First-principles data

BEEF-vdW gives Ir3Co4 (space group Immm) (remark: other calculations of this phase find no net moment) a net magnetic moment of 5.44 μB per formula unit.

r2SCAN predicts that rock salt zinc sulphide has a magnetic moment of 0.00 μB per formula unit.

PBEsol+SOC predicts that FeAl (space group Cmcm) (remark: another spin order may be lower) has a total spin moment of 1.66 μB/formula unit.

PBEsol predicts that Mn2SiV (space group Fm-3m) has a total magnetic moment per formula unit of 0.74 μB.

PBE+U gives heazlewoodite (trinickel disulfide) a total spin moment of 1.09 μB per formula unit.

WC predicts that BiO6ScTi2 (space group I4mm) (remark: another spin order may be lower) has a total magnetic moment per formula unit of 1.70 μB.

r²SCAN+rVV10 predicts that MnCoAl4O8 (space group F-43m) (remark: not the ground state) has a total spin moment per formula unit of 8.00 μB.

r2SCAN gives MnN2V (space group Cmcm) a total spin moment per formula unit of 0.00 μB.

rMGGAC predicts that BaNiO6RhSr (space group F-43m) (remark: another spin order may be lower) has a total spin moment per formula unit of 4.92 μB.

HSE06 gives aluminium phosphate-31 (space group R-3) a total magnetic moment per formula unit of 0.00 μB.

r²SCAN+U gives Fe3TiO6 (space group P-1) a total spin moment of 0.00 μB per formula unit.

r2SCAN gives FrO6Os2 (space group Fd-3m) a magnetic moment of 0.00 μB/formula unit.